Simulation summary

TlCu3S2 in C2/m / DFT-PBEsol / unit cell volume (24 atoms) 413.0 Å³
GaAlSb2 in #160 / CHGNet 0.3.0+D3(BJ) (machine-learned potential) / unit cell volume (hexagonal axes) 342.0 Å³ / number of atoms in the cell 12
ScZrBi in #139 / MACE-MPA-0 (machine-learned potential) / unit cell volume 293.3 Å³ / number of atoms in the cell 12
PbHg6Te7 in #160 / PET-OMAD-S (machine-learned potential) / unit cell volume (hexagonal axes, Z = 3) 1517 Å³
HfFe5 in #216 / PET-OMat-S (machine-learned potential) / cell volume V 309.9 Å³ / number of formula units Z 4
Mg2ScTiIr2Zn2 in #115 / DFT (r2SCAN) / cell volume V (8 atoms) 126.4 Å³
MnFe2Ge3 in #65 / DFT (r2SCAN) / volume of the unit cell 176.6 Å³ / number of atoms in the cell 12
Mg2AgSn2 in #141 / DFT-PBEsol / volume of the unit cell (20 atoms) 461.6 Å³ / volume per atom 23.08 Å³
ZrCoGe2Si2 in #160 / DFT (r2SCAN) / volume of the conventional unit cell (hexagonal axes, 18 atoms) 293.0 Å³
LiVOF3 in #2 / r2SCAN+U+rVV10 / volume of the unit cell 225.2 Å³ / number of atoms in the cell 18 / volume per atom 12.51 Å³
YSc2Rh3Ni6 in #12 / GAM / cell volume 349.8 Å³ / number of formula units Z 2
ZrRu3 in Pm-3m / PET-OMat-S (machine-learned potential) / cell volume V 62.20 Å³ / number of formula units Z 1